First-principles data

1. TaTiMoS6 (space group P3m1): r²SCAN+D3(BJ) lowest optical-branch frequency at the BZ center (negative for an imaginary mode) 22.37 cm⁻¹
2. Ag2BeSnTe4 (space group I-42m, No. 121): r²SCAN+rVV10 mean Ag Bader volume 24.6 Å^3, mean Be Bader volume 3.2 Å^3, mean Sn Bader volume 26.4 Å^3, mean Te Bader volume 39.9 Å^3
3. CsKZrS3 (space group C2/c, No. 15), fluorine on the sulfur site, crystallographic site 4e, x/a = 0, y/b = 0.79, z/c = 0.25: r²SCAN+rVV10 with HSE06 band edges (remark: further charges may be stable) unpaired-spin count for q = +1 0.00, unpaired-spin count for q = 0 1
4. C7H11ClN2O2S (space group P-1, No. 2): r²SCAN+rVV10 average Bader charge of C 0.58 e, average Bader charge of H 0.13 e, average Bader charge of O -1.16 e, average Bader charge of N -1.33 e, average Bader charge of S 0.26 e, average Bader charge of Cl -0.76 e
5. In2(C2O4)(SeO3)2·4H2O (space group P-1, No. 2): r²SCAN+rVV10 specific heat capacity at constant volume cV (T = 298 K) 0.634 J/(g K)
6. TiNi2As2 (space group P-3m1, No. 164): DFT (PBEsol) ρ0 × λ (∥ c) 7.511 10⁻¹⁶ Ω m²
7. SrIr2Si2 (space group I4/mmm, No. 139): r²SCAN, with independent particles film k at 193 nm 1.65, film n at 193 nm 1.97, thickness needed to block 193 nm light to OD 3 64 nm
8. Sc5Ge2Se2 (space group Cmce, No. 64): r2SCAN meta-GGA density of states at the Fermi level 0.59 per eV per atom
9. Ti4GaSn (space group P-6m2): r²SCAN+SOC average DOS within approximately ±0.2 eV of the Fermi level 0.908 states/eV per atom
10. ScPo (space group P63/mmc, No. 194), (10-12) surface: DFT (PBEsol) workfunction 3.3 eV
11. ordered inverse spinel Mg2TiO4: r2SCAN meta-GGA temperature derivative of thermal pressure in the a direction at 300 K 3.5 MPa/K, thermal pressure slope ∂Pth/∂T along b at 300 K 3.5 MPa/K, thermal pressure slope ∂Pth/∂T along c at 300 K 3.6 MPa/K
12. MgHgTe2 (space group P3m1): r²SCAN+rVV10 shifted to the HSE06 gap long-wavelength index of refraction 3.23, electronic dielectric constant 10.4, refractive index at 589 nm 4.37, Δn(λ → ∞) 0.350, optical anisotropy Δn (589 nm) 0.820, energy at which direct absorption first reaches 1 per micrometre 1.11 eV
13. RbAg2ThCl8 (space group P-1, No. 2): r²SCAN+rVV10 shifted to the HSE06 gap energy at which direct absorption first reaches 10 per micrometre 0.45 eV, theoretical maximum power conversion efficiency of a 0.5 μm thick solar cell from direct absorption 11.2 %
14. P63/mmc Zr3Al3C5(0001) on Fm-3m CrN(100): r²SCAN+rVV10 (remark: this method failed a lab check: work of separation) W_sep 2.72 J/m2
15. MgBi2Te4 (space group R-3m), sheet, 1 layer: rVV10 cleavage energy 0.4 J/m2
16. CsAgYBr5 (space group C2/c, No. 15): r²SCAN with spin–orbit coupling spin-orbit-induced spin splitting in the valence band 0.00 meV, linear spin-splitting coefficient for holes 0.00 eV Å, conduction-band spin splitting Δc 0.00 meV, conduction band spin splitting parameter αc 0.00 eV Å
17. Sc2RuAl (space group Fm-3m, No. 225): r2SCAN meta-GGA magnetic moment per atom 0.0 Bohr magnetons per atom
18. BaZr4(PO4)6 (space group R-3, No. 148), zirconium-on-barium antisite defect: DD-RSH-CAM (2+/+) charge transition level above the VBM 4.57 eV, (2+/+) charge transition level below the CBM 4.47 eV, (+/0) charge transition level above the VBM 5.87 eV, (+/0) charge transition level below the CBM 3.17 eV
19. SrCaN (space group P21/m, No. 11): r²SCAN+rVV10 number of 2p electrons per nitrogen atom in filled states 4.9, occupied N 2p band centre relative to EF -1.98 eV
20. BaSi7N10 (space group Pc, No. 7), holes: HSE06 with spin–orbit coupling Seebeck coefficient at 600 K and a carrier concentration of 1e+18 cm⁻³ 729 μV K⁻¹, Seebeck coefficient at 600 K and a carrier concentration of 1e+19 cm⁻³ 531 μV K⁻¹, Seebeck coefficient at 600 K and a carrier concentration of 1e+20 cm⁻³ 333 μV K⁻¹, Seebeck coefficient at 600 K and a carrier concentration of 1e+21 cm⁻³ 140 μV K⁻¹
21. Li5AlO4 (space group Pbca, No. 61), aluminum-on-lithium antisite defect, 8c site (0.1, 0.14, 0.13): HSE06 hybrid DFT (remark: further charges may be stable) (2+/+) charge transition level above the VBM 5.04 eV, (2+/+) charge transition level below the CBM 1.58 eV, (+/0) charge transition level above the VBM 5.50 eV, (+/0) charge transition level below the CBM 1.13 eV
22. K2MnCl5 (space group I4mm, No. 107): HSE06 hybrid DFT calculated minimum direct band gap 2.15 eV
23. Zr2MnGa2 (space group P4/mbm, No. 127): r2SCAN meta-GGA largest local spin moment inside an integration sphere 3.85 μ_B, energy of the lowest competing magnetic order relative to the lowest altermagnetic order -44 meV per magnetic atom
24. CrUI6 (space group C2/m, No. 12): r²SCAN+U+rVV10 ΔE_hull 43 meV/atom, mass density 5.38 g cm⁻³, formation enthalpy with spin-orbit coupling -0.854 eV per atom